Calculated properties

Formula & Space group & Method & Remark & Result \\
\hline
GaPdLa & Pnma, No. 62 & DFT (r2SCAN) & - & unit-cell volume (Z = 4) 260.8 Å³; volume per atom 21.73 Å³ \\
Sc3SiN2 & P63/mmc & DFT (r2SCAN) & - & unit-cell volume 165.5 Å³; number of formula units Z 2 \\
Hf$_{2}$NbSiC$_{4}$ & P3m1, No. 156 & DFT (r2SCAN) & - & unit-cell volume 112.3 Å³; number of formula units Z 1 \\
SnFeLa$_{2}$ & R3m, No. 160 & DFT (r2SCAN) & not the ground state & unit-cell volume (hexagonal axes, Z = 3) 325.5 Å³ \\
MoSb2O6 & Fmm2 & r2SCAN+rVV10 & - & unit-cell volume (36 atoms) 502.9 Å³; volume per atom 13.97 Å³ \\
ordered CdI$_{0.5}$Cl$_{1.5}$ & C2/m, No. 12 & r2SCAN+rVV10 & - & unit-cell volume 676.1 Å³; number of atoms in the cell 24 \\
WRe3 & P42/mmc & DFT (r2SCAN) & - & unit-cell volume (8 atoms) 121.3 Å³; volume per atom 15.16 Å³ \\
Zn$_{3}$Y & Pm$\bar{3}$m, No. 221 & DFT-PBEsol & - & unit-cell volume (4 atoms) 73.56 Å³ \\
vanadium pentasulfide & P2$_{1}$/m, No. 11 & rVV10 & - & unit-cell volume (14 atoms) 291.6 Å³ \\
NiMnTaTi & F$\bar{4}$3m, No. 216 & hybrid DFT (HSE06) & doubtful: a missing or small moment may come from starting with too little spin, or none & unit-cell volume (Z = 4) 218.4 Å³; volume per atom 13.65 Å³ \\
LuIrCoIn & F-43m & hybrid DFT (HSE06) & - & unit-cell volume 268.3 Å³; number of formula units Z 4; volume per atom 16.77 Å³ \\
LaRh2Li4 & I4/mmm & r2SCAN+SOC & - & unit-cell volume 225.3 Å³; number of atoms in the cell 14 \\
Ti$_{3}$GeC & Cmcm, No. 63 & SevenNet-l3i5 (machine-learned potential) & - & unit-cell volume 279.5 Å³; number of formula units Z 4 \\
Mg$_{5}$Be$_{3}$S$_{6}$Se$_{2}$ & P3m1, No. 156 & hybrid DFT (HSE06) & - & unit-cell volume 322.8 Å³; number of atoms in the cell 16 \\
w-boron nitride & P6$_{3}$mc, No. 186 & DFT-PBE & - & unit-cell volume 23.88 Å³; number of atoms in the cell 4 \\
Mn4Ni & I4/m & SevenNet-l3i5 (machine-learned potential) & - & unit-cell volume (10 atoms) 110.0 Å³ \\